DFT results

[r²SCAN] Au6MgGe (space group I4/mmm): formation energy per atom = -0.12 eV per atom